1. Al4SiC4 [P63mc], N on C's site, site 2b at 1/3 2/3 0.98: DFT-HSE06 (remark: further charges may be stable) (+1/0) donor level above the valence band 1.91 eV, (+1/0) donor level below the conduction band 0.02 eV
2. AgGaO2 [Pna21], +1% biaxial strain in the (100) plane, other dimensions held: DFT-PBEsol median energy of optical transitions 3.816 eV, strain-induced change in total energy 2.059 meV/atom, average in-plane stress (tensile positive) 2.757 GPa
3. C₄H₈N₁₀O₈ [P1̄, triclinic], at 1.5 GPa: TASK theoretical smallest valence-to-conduction band gap at the same k-point 3.163 eV
4. TlCo₁₃La₆ [I4/mcm, tetragonal]: DFT-r2SCAN m(Tl) -0.06 μ_B
5. C6H8N2NiO4S [Cmcm]: r2SCAN+rVV10 hole effective mass along c 2.4 m₀, b-axis hole effective mass 7.4 m₀, hole eff. mass (a direction) 9.2 m₀
6. Ni2PtCu2Zn2 [C2/m]: DFT-r2SCAN magnitude of the Cu quadrupole coupling constant 13.0 MHz, maximum copper nuclear quadrupole resonance (NQR) frequency 6.64 MHz, principal component of the electric field gradient at the zinc site 2.70 ×10²¹ V/m², EFG asymmetry parameter η at the Zn site 0.46, magnitude of the Zn quadrupole coupling constant 7.95 MHz, maximum zinc nuclear quadrupole resonance (NQR) frequency 2.30 MHz
7. TaMn₂Na₃S₆ [C2/m, monoclinic]: DFT-r2SCAN separation of the two highest valence bands in the VBM spin channel 0.26 eV
8. Ba(OH)Br·2H₂O [P4/nmm, tetragonal]: DFT-HSE06 theoretical minimum direct band gap 6.32 eV, theoretical band-gap energy (incl. SOC) 6.26 eV
9. RhPdNiS₄ [Imma, orthorhombic]: DFT-r2SCAN R(450 nm) 47 %, R(550 nm) 44 %, R(633 nm) 46 %, R(650 nm) 46 %
10. M-fergusonite samarium niobate: DFT-r2SCAN bulk modulus B0 140 GPa
11. Zn₂AgF₅ [Cmcm, orthorhombic]: DFT-r2SCAN ratio of bulk modulus to shear modulus 3.59, vl 4.38 km s⁻¹, transverse speed of sound 1.97 km s⁻¹, mean sound velocity vm 2.23 km s⁻¹, T_Debye 283 K, minimum phonon thermal conductivity 0.84 W m⁻¹ K⁻¹
12. W₃Ti₂V [P4/mmm, tetragonal]: DFT-r2SCAN atomic volume 15.4 A^3/atom
13. Al₄Ir₃Rh [I4/mmm, tetragonal]: DFT-r2SCAN L* 72, a* (CIELAB colour) 2, b* value 5, C* value in CIELAB color space 5
14. RbZn₂BO₃Cl₂ [R32, rhombohedral], Be substituting for B (BeB): r2SCAN with HSE06 band edges (remark: further charges may be stable) (0/-1) acceptor level above the valence band 2.10 eV, (0/-1) acceptor level below the conduction band 3.50 eV
15. SnAgLaTe₃ [P2₁/m, monoclinic], holes: HSE06 + spin-orbit coupling thermopower S with 1e+18 carriers/cm³ at 600 K 478 μV/K, thermopower S with 1e+19 carriers/cm³ at 600 K 284 μV/K, thermopower S with 1e+20 carriers/cm³ at 600 K 120 μV/K, thermopower S with 1e+21 carriers/cm³ at 600 K 39 μV/K
16. In₂RhY [Cmcm, orthorhombic], -0.8% biaxial strain in the (100) plane: DFT-HSE06 (remark: without LO-TO splitting) highest optical phonon frequency at Γ 179 1/cm
17. Nd2Pt2O7 [Fd-3m]: r2SCAN + spin-orbit coupling (remark: The undoped crystal's own electrons and holes change the coefficient by 10 μV/K or more up to 10¹⁸ per cm³ at 900 K, and the second set's often at heavier doping and lower temperature too. Those values hang on the gap, and on giving electrons and holes the same relaxation time. r2SCAN usually makes a gap too narrow. In the DFT code and without spin-orbit coupling, HSE06 gives these bands a gap of 2.67 eV; The holes are so heavy that they may hop rather than move in bands, which the calculation assumes) intrinsic carrier concentration at 900 K 2.4e+17 cm⁻³
18. TiMoGaC [P-6m2]: DFT-r2SCAN formation energy from the elements -0.55 eV/atom
19. Au₂RhHf [P4/mmm, tetragonal]: DFT-HSE06 lowest ω_opt(Γ) (< 0 if imaginary) 71.41 1/cm
20. Be₂LaRbF₈ [R3̄, rhombohedral]: DFT-r2SCAN principal component of the electric field gradient at the rubidium site 3.04 ×10²¹ V/m², EFG asymmetry parameter η at the Rb site 0.00, magnitude of the Rb quadrupole coupling constant 9.80 MHz, maximum rubidium nuclear quadrupole resonance (NQR) frequency 4.90 MHz, principal component of the electric field gradient at the lanthanum site -0.29 ×10²¹ V/m², EFG asymmetry parameter η at the La site 0.00
21. Sn₂PtIr [P3̄m1, trigonal]: DFT-r2SCAN 5p-projected electron count per Sn site in the occupied bands 2.5, centroid of the occupied Sn 5p PDOS (EF = 0) -3.85 eV
22. AlIr₄Ti₅ [P4/mmm, tetragonal]: DFT-PBEsol lowest ω_opt(Γ) (< 0 if imaginary) 56.32 1/cm
23. Y3VO6 [Cmc21]: r2SCAN+U ratio of bulk modulus to shear modulus 1.97, vl 6.49 km s⁻¹, transverse speed of sound 3.57 km s⁻¹, mean sound velocity vm 3.98 km s⁻¹, T_Debye 502 K, minimum phonon thermal conductivity 1.4 W m⁻¹ K⁻¹
24. Na3Ba2SrAsSb2 [Amm2]: DFT-HSE06 enthalpy of mixing ΔH_mix from the P6̄2m end members Na₃Ba₃AsSb₂ and Na₃Sr₃AsSb₂ 1.460 meV/atom